First-principles data

Formula & Symmetry & Theory & Result & experiment \\
\hline
Nb$_2$TaMo & Pmmm, no. 47 & r2SCAN & lowest optical phonon at the zone centre (negative if imaginary) 142.1 cm⁻¹; mean linear thermal expansion coefficient at 300 K 6.567 10⁻⁶/K; mean Grüneisen parameter at 300 K 1.720; heat capacity at constant pressure at 300 K 98.56 J/(mol K); entropy at 298.15 K 136.12 J/(mol K) & - \\
CoPt$_3$Bi$_8$ & P2/m, no. 10 & r2SCAN+rVV10 & energy above hull 50 meV/atom; cohesive energy 3.80 eV/atom; states at Fermi level 0.32 per eV per atom; unenhanced Sommerfeld coefficient 8.9 mJ/(mol K²); density 12.6 g/cm³; formation energy with spin-orbit coupling -0.089 eV/atom & - \\
CaYbH$_2$Cl$_2$ & P4mm, no. 99 & r2SCAN & vibrational entropy (50 K) 15.6 J/(mol K); vibrational entropy (100 K) 51.0 J/(mol K); vibrational entropy (200 K) 106.8 J/(mol K); vibrational entropy (298 K) 146.4 J/(mol K); vibrational entropy (600 K) 229.8 J/(mol K); vibrational entropy (1000 K) 300.0 J/(mol K) & - \\
YPu$_2$F$_8$ & C2/m, no. 12 & r2SCAN & energy above hull 105 meV/atom; cohesive energy 5.67 eV/atom; states at Fermi level 0.64 per eV per atom; unenhanced Sommerfeld coefficient 16.7 mJ/(mol K²); density 6.52 g/cm³; formation energy with spin-orbit coupling -4.021 eV/atom & - \\
TaW$_5$Mo$_4$ & P4/mmm, no. 123 & r2SCAN & energy above hull 22 meV/atom; cohesive energy 7.07 eV/atom; states at Fermi level 0.44 per eV per atom; unenhanced Sommerfeld coefficient 10.3 mJ/(mol K²); density 15.43 g/cm³; formation energy with spin-orbit coupling -0.037 eV/atom & - \\
HoCoC2 & Amm2 & r2SCAN & isochoric heat capacity (50 K) 14.4 J/(mol K); isochoric heat capacity (100 K) 34.4 J/(mol K); isochoric heat capacity (200 K) 59.6 J/(mol K); isochoric heat capacity (298 K) 73.2 J/(mol K); isochoric heat capacity (600 K) 89.6 J/(mol K); isochoric heat capacity (1000 K) 95.6 J/(mol K) & - \\
CoB & Pnma, no. 62 & r2SCAN, quasi-harmonic to first order, at constant pressure, with the electrons' part, if any & heat capacity at constant pressure at 300 K by r2SCAN 36.6 J/(mol K) & heat capacity 34.6 J/(mol K) (B27, 298 K) \\
BaRuZn$_2$Ge & P4/mmm, no. 123 & r2SCAN & energy above hull 35 meV/atom; cohesive energy 3.40 eV/atom; states at Fermi level 0.28 per eV per atom; unenhanced Sommerfeld coefficient 3.25 mJ/(mol K²); density 6.46 g/cm³ & - \\
Ti3NbS8 & R-3m & r2SCAN+rVV10 & energy above hull 22 meV/atom; cohesive energy 5.27 eV/atom; states at Fermi level 0.38 per eV per atom; unenhanced Sommerfeld coefficient 10.7 mJ/(mol K²); density 3.44 g/cm³ & - \\
CaNiPt$_2$Al$_2$ & Cmmm, no. 65 & PBEsol+DMFT & electronic heat capacity coefficient γ 5.010 mJ/(mol K²) & - \\
In3P2As & Pmn21 & r2SCAN & lowest optical phonon at the zone centre (negative if imaginary) 45.22 cm⁻¹; mean linear thermal expansion coefficient at 300 K 4.632 10⁻⁶/K; mean Grüneisen parameter at 300 K 0.627; heat capacity at constant pressure at 300 K 138.24 J/(mol K); entropy at 298.15 K 205.20 J/(mol K) & - \\
Y$_3$PbC & Pm$\bar{3}$m, no. 221 & r2SCAN, quasi-harmonic to first order, at constant pressure, with the electrons' part, if any & heat capacity at constant pressure at 300 K by r2SCAN 117.0 J/(mol K) & - \\